Calculated properties

Compound & Symmetry & Theory & Result \\
\hline
cubic PdTe$_{2}$ & Pa-3 & MACE-MPA-0 (machine-learned potential) & unit cell volume (12 atoms) 300.8 Å³ \\
orthorhombic SiC & I2$_{1}$2$_{1}$2$_{1}$ & r2SCAN meta-GGA & unit-cell volume (Z = 8) 175.7 Å³ \\
trigonal Fe$_{2}$ScYO$_{6}$ & P-3m1 & MACE-MPA-0 (machine-learned potential) & unit cell volume (10 atoms) 124.7 Å³ \\
orthorhombic Ag$_{2}$GeS$_{3}$ & Cmc2$_{1}$ & r2SCAN meta-GGA & volume of the unit cell 536.6 Å³; number of atoms in the cell 24 \\
orthorhombic Si$_{2}$ON$_{2}$ & Aea2 & r2SCAN meta-GGA & volume of the conventional unit cell 228.6 Å³; number of formula units Z 4; volume per atom 11.43 Å³ \\
cubic SnCr$_{3}$C & Pm-3m & r2SCAN meta-GGA & unit cell volume 67.95 Å³; number of atoms in the cell 5 \\
orthorhombic ZnAuCsSe$_{2}$ & Cmme & DFT (PBEsol) & cell volume 559.5 Å³; number of atoms in the cell 20 \\
Ti6AlSiC4 & P-6m2 & DFT (PBE) & cell volume (Z = 1) 149.1 Å³ \\
monoclinic Zn$_{2}$HgS$_{2}$Se & Cm & vdW-DF3-opt1 & cell volume 267.5 Å³; number of atoms in the cell 12 \\
tetragonal Sn$_{2}$MgDy$_{2}$ & P4/mbm & DFT (PBE) & volume of the unit cell (10 atoms) 264.9 Å³ \\
ε1-Cu3Ge & Pmmn & r2SCAN meta-GGA & cell volume V 99.02 Å³; number of formula units Z 2 \\
tetragonal AgHoTe$_{2}$ & P-42$_{1}$m & HSE06 hybrid DFT & unit-cell volume 235.8 Å³; number of atoms in the cell 8 \\
orthorhombic V$_{2}$SeS & Imm2 & DFT-LDA & unit cell volume 110.7 Å³; number of formula units Z 2 \\
rhombohedral CuSbS$_{2}$ & R3m & MACE-MPA-0 (machine-learned potential) & conventional cell volume (hexagonal axes) 290.4 Å³; number of formula units Z 3 \\
Mo2C & Pbcn & HSE06+D3 & conventional cell volume (Z = 4) 141.7 Å³ \\
orthorhombic Au$_{5}$W & Cmmm & MACE-MPA-0 (machine-learned potential) & unit cell volume 212.1 Å³; number of atoms in the cell 12 \\